Simulation summary

LiPdSr2As2 (space group P-6m2), -0.5% uniaxial deformation along [010] by OFR2 → N(E) within ~0.2 eV of EF 0.510 states/eV per atom
Ga2Hf5C3 (space group R-3m), at a pressure of 4 GPa by TASK → N(E) within ~0.2 eV of EF 0.198 states/eV per atom
TaCaN2 (10-10) surface (space group R-3m), 9.1-Å-thick slab by HISS+SOC → N(E) within ~0.2 eV of EF 0.269 states/eV per atom
Ir3La4Ge (space group Pmm2), at a pressure of 1.5 GPa by r2SCAN → N(E) within ~0.2 eV of EF 0.539 states/eV per atom
TiRuPt2Si5 (space group P3m1) by PBEsol → N(E) within ~0.2 eV of EF 0.360 states/eV per atom
Ti2Co, (001) film, about 10 Å thick ({100} on the underlying cubic axes), with Nb for the outermost Ti by WC → N(E) within ~0.2 eV of EF 1.863 states/eV per atom, largest single-site spin moment (m_max) 0.000 μ_B
RhPt2Cu4Ni (space group I4/mmm), -1.5% biaxial strain in the (001) plane, other dimensions held by PBEsol → N(E) within ~0.2 eV of EF 1.333 states/eV per atom, strain energy 10.28 meV/atom, average in-plane normal stress (+ tensile, − compressive) -7.838 GPa
TaTiCSe2 (space group P3m1) by LDA → N(E) within ~0.2 eV of EF 0.384 states/eV per atom
Zr2RuSi2 (space group Immm) by r2SCAN → N(E) within ~0.2 eV of EF 0.514 states/eV per atom
Pt3Rh (space group Pmmm) by r2SCAN-L → N(E) within ~0.2 eV of EF 1.954 states/eV per atom
UFe2Si2 (space group I4/mmm), +0.75% biaxial strain in the (001) plane by PBEsol+SOC → N(E) within ~0.2 eV of EF 1.073 states/eV per atom
SnCuZr6 (space group Pm-3) by LDA → N(E) within ~0.2 eV of EF 0.638 states/eV per atom
Ca4RhSn3 (space group Pmm2) by AM05 → N(E) within ~0.2 eV of EF 0.563 states/eV per atom
Ga3Ir5 (space group Cmmm) by r2SCAN → N(E) within ~0.2 eV of EF 0.641 states/eV per atom
Mg2Rh3In (space group P4/mmm) by r2SCAN+SOC → N(E) within ~0.2 eV of EF 0.404 states/eV per atom
Ti2WVC4 (space group R-3m) by SCAN → N(E) within ~0.2 eV of EF 0.370 states/eV per atom
NbTaHf (space group P3m1) by LDA (VWN) → N(E) within ~0.2 eV of EF 1.286 states/eV per atom, mean carrier speed at the Fermi energy 3.042 10⁵ m/s
Fe5Mn2Ti (space group I4/mmm), at a pressure of 2.5 GPa by r2SCAN (remark: doubtful: it relaxed to a cell whose proportions differ from the given one's by over 8%) → N(E) within ~0.2 eV of EF 0.757 states/eV per atom, degree of spin polarisation around EF -42.96 %, largest single-site spin moment (m_max) 3.548 μ_B, orbital contribution to the magnetic moment of the most magnetic element 0.047 μ_B
Ga2AuZr (space group P4/mmm) by PBEsol → N(E) within ~0.2 eV of EF 0.360 states/eV per atom, mean carrier speed at the Fermi energy 6.411 10⁵ m/s, GH 55.55 GPa, Young's modulus (Voigt–Reuss–Hill average) 145.8 GPa, C11 189.1 GPa, C12 112.2 GPa
PdRhAs (space group P-62m), -1% uniaxial deformation along [0001] by PBEsol → N(E) within ~0.2 eV of EF 0.281 states/eV per atom, strain energy 0.550 meV/atom, uniaxial stress σ (positive in tension) -1.068 GPa
CrTiSiC3 (space group P3m1), on the lattice of WTiSiC3 by r2SCAN → N(E) within ~0.2 eV of EF 0.163 states/eV per atom, degree of spin polarisation around EF 99.67 %, GH 50.95 GPa, Young's modulus (Voigt–Reuss–Hill average) 137.7 GPa, C11 312.3 GPa, C12 99.26 GPa
Bi3Ga2In (space group I-4m2), at the lattice parameters of InGa2Sb3 by BLYP → N(E) within ~0.2 eV of EF 0.120 states/eV per atom
NiCoTi2Si2 (010) surface (space group Pmc21), 20.7-Å-thick slab by PBEsol → N(E) within ~0.2 eV of EF 0.825 states/eV per atom
In2ZnAg4 (space group C2/m) by r2SCAN+SOC → N(E) within ~0.2 eV of EF 0.290 states/eV per atom
GaP (space group P-6m2) by r2SCAN → N(E) within ~0.2 eV of EF 0.356 states/eV per atom, mean carrier speed at the Fermi energy 11.22 10⁵ m/s, total energy per atom referenced to the zinc-blende (B3) structure 665.0 meV/atom
BiCoY6Sb (space group P-6) by SCAN (remark: doubtful: the average over energy may be far from the value at the Fermi level itself, and can even change the other way) → N(E) within ~0.2 eV of EF 1.228 states/eV per atom
In2Sr2PAs (space group P-6m2), at the lattice parameters of Sr2Au2PAs by HSE12+SOC → N(E) within ~0.2 eV of EF 0.385 states/eV per atom
FeTa6Sb2 (space group P-62m) by AM05 → N(E) within ~0.2 eV of EF 0.610 states/eV per atom
C40 tantalum disilicide by r2SCAN → N(E) within ~0.2 eV of EF 0.307 states/eV per atom
BaZnGe (space group P-6m2) by HSE06 → N(E) within ~0.2 eV of EF 0.260 states/eV per atom, mean carrier speed at the Fermi energy 1.965 10⁵ m/s
GaAu2PtSc4 (space group R-3m), at the lattice parameters of Sc4PtCu2Ga by HSE06 → N(E) within ~0.2 eV of EF 0.445 states/eV per atom
Rh2Ru2WNb (space group Imm2), at the lattice parameters of NbWRu2Co2 by TM → N(E) within ~0.2 eV of EF 1.143 states/eV per atom